- rock-salt ZnO (space group Fm-3m): DFT-r2SCAN cell volume V (Z = 4) 78.32 Å³, volume per atom 9.790 Å³
- cubic Pd3Cu (space group Pm-3m): MEAM (force field) cell volume V 55.19 Å³, number of formula units Z 1
- ZrSeTe (space group P63mc): rVV10 cell volume V 176.1 Å³, number of atoms in the cell 6, volume per atom 29.35 Å³
- monoclinic Nb2Cr4Zn3C3 (space group C2/c): DFT-r2SCAN cell volume V 572.6 Å³, number of formula units Z 4
- V3N (space group P6322): MACE-MPA-0 (machine-learned potential) cell volume V 93.69 Å³, number of formula units Z 2
- tetragonal NdBiTe (space group P4/nmm): DFT-r2SCAN cell volume V (6 atoms) 189.8 Å³
- LiV3O4 (space group I4/mmm): DFT-r2SCAN cell volume V (16 atoms) 145.8 Å³, volume per atom 9.110 Å³
- orthorhombic V3C2 (space group Pnma): DFT-PBE cell volume V 192.4 Å³, number of atoms in the cell 20
- cubic TmNiSb (space group F-43m): DFT-PBEsol cell volume V 245.3 Å³, number of atoms in the cell 12, volume per atom 20.44 Å³
- hexagonal Ti2SnN (space group P63/mmc): DFT (LDA) cell volume V (Z = 2) 110.3 Å³, volume per atom 13.78 Å³
- tetragonal TiMoCN (space group P4/mmm): PET-OMAD-S (machine-learned potential) cell volume V 39.24 Å³, number of atoms in the cell 4
- triclinic tantalum pentoxide (space group P-1): DFT-r2SCAN cell volume V 96.67 Å³, number of atoms in the cell 7
- orthorhombic TiNb2B4 (space group Immm): DFT-r2SCAN cell volume V (14 atoms) 142.7 Å³
- orthorhombic Ni5Sn (space group Cmmm): DFT-PBEsol cell volume V 140.7 Å³, number of atoms in the cell 12
- Mg3CdSe4 (space group Amm2): r2SCAN+rVV10 cell volume V 444.2 Å³, number of formula units Z 2, volume per atom 27.76 Å³
- SrAu2Al3 (space group P6/mmm): DFT-PBEsol cell volume V 117.8 Å³, number of formula units Z 1, volume per atom 19.63 Å³
- monoclinic NaNi3O6 (space group C2/m): r2SCAN+U+rVV10 cell volume V (Z = 2) 225.0 Å³
- cubic RbNaTiF6 (space group F-43m): PET-OMAD-S (machine-learned potential) cell volume V 591.1 Å³, number of atoms in the cell 36, volume per atom 16.42 Å³
- tetragonal Zn2VAs2O9 (space group I4cm): PBE+U cell volume V (Z = 4) 828.8 Å³, volume per atom 14.80 Å³
- SrBi2Te4 (space group R-3m): DFT-r2SCAN cell volume V (hexagonal axes, Z = 3) 777.0 Å³
- rhombohedral BiTe3 (space group R3m): GFN1-xTB (tight binding) cell volume V (hexagonal axes, 12 atoms) 333.0 Å³, volume per atom 27.75 Å³
- PuSe (space group Pm-3m): optB86b-vdW cell volume V 44.66 Å³, number of atoms in the cell 2
- orthorhombic TaWMo (space group Fmm2): EAM (force field) cell volume V 196.8 Å³, number of formula units Z 4
- hexagonal KSrCO3F (space group P-6m2): DFT-r2SCAN cell volume V (7 atoms) 112.3 Å³